First-principles data

r2SCAN predicts that rhombohedral CaPt6Ga12 in #166 has an absorption cross section per unit volume of a small sphere in water from 400 to 700 nm of 11 μm²/μm³ and an absorption cross section per unit volume of a small sphere in water from 700 to 1350 nm of 3.3 μm²/μm³.
optB88-vdW predicts that rhombohedral SrAl in #166 has a cell volume per atom of 36.1 Å^3/atom.